DFT results

amorphous Ti₁₇.₄Nb₁₃.₇O₆₈.₉
functional: r2SCAN+rVV10
remark: a learned potential made the glass
harmonic vibrational heat capacity per unit mass at 500 K: 0.683 J/g·K
harmonic vibrational heat capacity per unit mass at 600 K: 0.709 J/g·K

TiCu₂Zn (Fm-3m)
functional: DFT (r2SCAN)
unscreened Drude plasma frequency ħω_p: 4.28 eV
lowest plasmon excitation energy: 14.67 eV
solar absorptance at zero transmittance: 48 %
T_lum (film thickness 10 nm): 35 %
mean imaginary dielectric constant ε₂ due to interband transitions at wavelengths of 800 to 2500 nm: 28

Ba₂Sr₄N₃I₃ (P-3m1)
functional: r2SCAN+rVV10
energy above the convex hull: 7 meV/atom
cohesive energy of the solid: 3.91 eV/atom
D_calc: 5.17 g/cm^3
spin-orbit-corrected formation energy per atom: -1.324 eV/atom

Im-3m Li(111) on C2/m Pt3Si(11-1)
functional: r2SCAN+rVV10
work of separation W_sep: 2.87 J/m^2
shortest interfacial contact distance: 2.40 Å
contact potential difference Φ(film) − Φ(substrate): -2.48 eV

cubic BaZrO3 (Pm-3m), Zr vacancy
functional: r2SCAN with HSE06 band edges
ZPL of the conduction-band-to-defect transition (initial charge state 0): 3.01 eV
relaxation energy E_rel (electron capture, initial charge 0): 3.14 eV

MgGa₂GeN₄ (I-42m)
functional: DFT (r2SCAN)
Fröhlich coupling constant α for electrons: 0.492
polaronic binding energy of a conduction electron: 46 meV
electron polaron effective mass: 0.23 m0
hole–LO-phonon Fröhlich coupling αh: 1.35
hole-polaron binding energy Eb: 127 meV
average longitudinal optical (LO) phonon energy: 92 meV

aurous iodide (P4₂/ncm)
functional: revPBE+D3
formation energy from the elements: 0.10 eV/atom
lab value: formation enthalpy = 0.2 kcal/mol (298 K)

Gd₃Ni₅Al₁₉ (Cmcm)
functional: DFT (r2SCAN)
Gd 5d partial density of states at the Fermi level per eV per Gd atom: 0.42
Gd 4f partial density of states at the Fermi level per eV per Gd atom: 0.041
Ni 3d partial density of states at the Fermi level per eV per Ni atom: 0.18
Al 3p partial density of states at the Fermi level per eV per Al atom: 0.17